DFT results

Within r²SCAN, MgFe$_{2}$Rh$_{4}$Al (#123) is found to have a nearest neighbours (Fe–Rh) of 2.58 Å, a nearest neighbours (Rh–Al) of 2.58 Å and a nearest neighbours (Mg–Rh) of 2.62 Å.
Within r²SCAN, Cd3Zn2Te5 (I-4m2) is found to have a lattice constant a of 4.496 Å, a lattice constant c of 32.13 Å, a density of 5.657 g/cm³ and a mean distance to the nearest neighbour of 2.735 Å.
Within GGA-PBEsol, Zn3TeSe2 (I212121) is found to have an energy of formation of -0.42 eV per atom.
bilayer MoCu$_{2}$Se$_{4}$ was studied in r²SCAN+rVV10 (remark: this method failed a lab check: work of separation), where its work of separation equals 0.32 J/m².
Within r²SCAN, Mg$_{14}$VZn (#187) (remark: metallic, and in good metals electrons carry most of the heat) is found to have a bulk over shear modulus of 1.56, a longitudinal sound speed of 6.04 km/s, a transverse sound speed of 3.55 km/s, a mean sound speed of 3.94 km/s, a Debye temperature of 423 K and a minimum lattice thermal conductivity of 0.95 W/(m K).
Within r²SCAN, VFe$_{6}$Al$_{5}$ (#12) is found to have a states at the Fermi level per eV per atom of its element (V 3d) of 0.55, a states at the Fermi level per eV per atom of its element (Fe 3d) of 0.60 and a states at the Fermi level per eV per atom of its element (Al 3p) of 0.097.
Within LDA, BaPtGaGe$_{2}$ (#107) is found to have a density of states within about 0.4 eV of the Fermi level of 0.349 states/eV per atom.
La$_{4}$PdGe$_{3}$ (#25) was studied in r²SCAN, where its states at the Fermi level equals 0.67 per eV per atom.
PtAg3 (P63/mmc) was studied in EAM (force field), where its lowest optical phonon at the zone centre (negative if imaginary) equals 62.91 cm⁻¹.
Tl$_{3}$ScSb$_{2}$Te$_{6}$ (#12) was studied in r²SCAN+rVV10, where its volume equals 32.7 Å³ per atom.
Within r²SCAN+U, Ca$_{3}$CoRhO$_{6}$ (#2) is found to have a nearest neighbours (Rh–O) of 1.97 Å, a nearest neighbours (Co–O) of 2.06 Å and a nearest neighbours (Ca–O) of 2.31 Å.
GdRu$_{4}$B$_{4}$ (#142) was studied in r²SCAN, where its nearest neighbours (B–B) equals 1.80 Å, its nearest neighbours (Ru–B) equals 2.13 Å and its nearest neighbours (Gd–Ru) equals 2.92 Å.
the Al$_{2}$Si$_{2}$O$_{7}$ (010) surface (#14) (14.0 Å thick film) was studied in LAK, where its computed band gap equals 5.04 eV.
Within optB88-vdW, Al3P2As (Imm2) (remark: doubtful) is found to have a mean electron mass of 0.33 electron masses.
A Mg monovacancy in tetragonal Mg$_{2}$TiO$_{4}$ (at (0, 0.25, 0), Wyckoff 4a) was studied in r²SCAN with HSE06 band edges, where its zero phonon line (electron capture at charge -1) equals 3.37 eV, its relaxation energy (electron capture at charge -1) equals 1.53 eV, its mean phonon energy (electron capture at charge -1) equals 58 meV, its lower bound on the Huang Rhys factor (electron capture at charge -1) equals 26.4, its classical barrier to nonradiative capture (electron capture at charge -1) equals 0.56 eV and its emission peak if radiative (electron capture at charge -1) equals 1.84 eV.
InGa$_{2}$Al$_{3}$As$_{6}$ (#156) (uniaxial strain ε = -0.8% along [11$\bar{2}$0]) was studied in optB86b-vdW (remark: doubtful: the cell may not be fully relaxed), where its computed band gap equals 0.51 eV.
Ba$_{2}$La$_{2}$CoTe$_{2}$O$_{12}$ (#148) was studied in r²SCAN+U, where its mean Bader basin volume (Ba) equals 22.5 Å³, its mean Bader basin volume (La) equals 17.5 Å³, its mean Bader basin volume (Co) equals 9.2 Å³, its mean Bader basin volume (Te) equals 8.5 Å³ and its mean Bader basin volume (O) equals 13.0 Å³.
Within r²SCAN, FeN (P63/mmc) is found to have a density of 5.39 g/cm³, a cohesive energy of 4.75 eV/atom and a states at Fermi level of 0.086 per eV per atom.
Dy$_{3}$NTe$_{3}$ (#14) was studied in HSE (remark: 4f levels left out), where its computed least direct gap equals 1.75 eV, its computed band gap with spin-orbit coupling equals 1.54 eV and its computed least direct gap with spin-orbit coupling equals 1.57 eV.
Tl2Nb3Br9 (C2/m) (at 600 K) was studied in r²SCAN+rVV10, where its frequency below which heat is carried (50%) equals 16 cm-1 and its frequency below which heat is carried (90%) equals 41 cm-1.
CrCoSi (#62) was studied in r²SCAN, where its electron density of states mass equals 6.8 m_e, its effective density of conduction states at 300 K equals 4.4e+20 per cm³, its distance to the next conduction band of its spin equals 0.02 eV, its hole mass equals 2.6 m_e, its hole density of states mass equals 4.3 m_e and its effective density of valence states at 300 K equals 2.2e+20 per cm³.
CaLaCuGaO$_{5}$ (#8) was studied in r²SCAN+U, where its field gradient Vzz (Ca) equals -2.13 ×10²¹ V/m², its field gradient's asymmetry (Ca) equals 0.29, its quadrupole coupling size (Ca) equals 2.10 MHz, its highest NQR line (Ca) equals 0.446 MHz, its field gradient Vzz (La) equals -11.0 ×10²¹ V/m² and its field gradient's asymmetry (La) equals 0.40.
Within r²SCAN, AgRhF$_{6}$ (#2) is found to have a bulk modulus of 29 GPa.
CuBi2ReO6 (C2/m) was studied in optB88-vdW (remark: doubtful: it includes the strain energy of another functional's geometry), where its energy of formation equals -1.31 eV per atom.
eta-Mn$_{3}$N$_{2}$ was studied in GGA-PBEsol, where its plasma energy (carriers by spin, each) equals 2.9 eV, its states at Fermi level (carriers by spin, each) equals 0.28 per eV per atom, its electron phonon coupling lambda (carriers by spin, each) equals 1.15 and its transport electron phonon coupling (carriers by spin, each) equals 1.18.
Within r²SCAN with HSE06's shift, amorphous In52Sn48 oxide (remark: a learned potential made the glass) is found to have a refractive index at 633 nm of 2.116.
N-site As in hexagonal BN (Δμ at the growth limit of lowest defect ΔH$_{f}$) was studied in r²SCAN+rVV10 with HSE06 band edges (remark: further charges may be stable), where its formation energy with Fermi level in mid gap equals 4.19 eV.
Within HSE, KAg$_{2}$VCl$_{6}$ (#146) is found to have a computed band gap of 2.35 eV.
Within r²SCAN, Y$_{2}$Pt$_{2}$S$_{7}$ (#227) is found to have a mean Bader basin volume (Y) of 14.3 Å³, a mean Bader basin volume (Pt) of 16.5 Å³ and a mean Bader basin volume (S) of 23.4 Å³.
Within r²SCAN+rVV10, RbPuSnI6 (P312) is found to have a magnetisation of 0.14 T.
Within r²SCAN, SrLa$_{2}$RhO$_{6}$ (#14) (remark: has imaginary modes) is found to have a most imaginary phonon frequency of -57 cm-1.
Ba$_{2}$Au$_{2}$In (#15) was studied in r²SCAN (remark: metallic, and in good metals electrons carry most of the heat), where its bulk over shear modulus equals 2.67, its longitudinal sound speed equals 2.64 km/s, its transverse sound speed equals 1.32 km/s, its mean sound speed equals 1.48 km/s, its Debye temperature equals 141 K and its minimum lattice thermal conductivity equals 0.30 W/(m K).